Simulation summary

When tetragonal NiIrGaAl [No. 99] is calculated with DFT-r2SCAN, the CIELAB lightness L* is 71, the color coordinate a* is 4, the CIELAB b* is 7 and the metric chroma C*ab is 8. When orthorhombic Ca2Ni2Ga [No. 71] is calculated with DFT-r2SCAN, the CIELAB lightness L* is 79, the color coordinate a* is -3, the CIELAB b* is 8 and the metric chroma C*ab is 8. When tetragonal Ni9SnSb2 [No. 123] is calculated with DFT-r2SCAN, the CIELAB lightness L* is 82, the color coordinate a* is 1, the CIELAB b* is 13 and the metric chroma C*ab is 13. We ran DFT-r2SCAN on monoclinic Sc3S4 [No. 12] and found that its CIELAB lightness L* is 48, its color coordinate a* is -1, its CIELAB b* is -12 and its metric chroma C*ab is 12. We ran DFT-r2SCAN on PdAu2O4 [P4/ncc] and found that its CIELAB lightness L* is 63, its color coordinate a* is 1, its CIELAB b* is -3 and its metric chroma C*ab is 4. When monoclinic AgPd2Te6 [No. 12] is calculated with r²SCAN+rVV10, the CIELAB lightness L* is 79, the color coordinate a* is 0.00, the CIELAB b* is 0.00 and the metric chroma C*ab is 0.00. When Y3Ni2Zn9 [Immm] is calculated with DFT-r2SCAN, the CIELAB lightness L* is 80, the color coordinate a* is 3, the CIELAB b* is 1 and the metric chroma C*ab is 3. When Y4Rh2Ag [R-3m] is calculated with DFT-r2SCAN, the CIELAB lightness L* is 73, the color coordinate a* is 7, the CIELAB b* is 7 and the metric chroma C*ab is 10. We ran DFT-r2SCAN on monoclinic Sr2Rh2Al3 [No. 12] and found that its CIELAB lightness L* is 75, its color coordinate a* is -2, its CIELAB b* is 3 and its metric chroma C*ab is 4. When tetragonal Hf4GaGe [No. 97] is calculated with DFT-r2SCAN, the CIELAB lightness L* is 71, the color coordinate a* is 1, the CIELAB b* is -1 and the metric chroma C*ab is 1. We ran DFT-r2SCAN on AuCu3-type LuGa3 and found that its CIELAB lightness L* is 87, its color coordinate a* is -1, its CIELAB b* is -2 and its metric chroma C*ab is 2. We ran DFT-r2SCAN on tetragonal La2MgZn3In4 [No. 115] and found that its CIELAB lightness L* is 79, its color coordinate a* is 1, its CIELAB b* is -1 and its metric chroma C*ab is 2. We ran DFT-r2SCAN on cubic RuRhCuGe [No. 216] and found that its CIELAB lightness L* is 76, its color coordinate a* is -1, its CIELAB b* is 2 and its metric chroma C*ab is 2. We ran DFT-r2SCAN on Ba3Sc2O7 [I4/mmm] and found that its CIELAB lightness L* is 25, its color coordinate a* is 11, its CIELAB b* is -1 and its metric chroma C*ab is 11. When orthorhombic Ta3WTe2S6 [No. 44] is calculated with r²SCAN+rVV10, the CIELAB lightness L* is 63, the color coordinate a* is -2, the CIELAB b* is -3 and the metric chroma C*ab is 3. We ran DFT-r2SCAN on tetragonal AuNpN [No. 129] and found that its CIELAB lightness L* is 72, its color coordinate a* is 5, its CIELAB b* is 6 and its metric chroma C*ab is 8.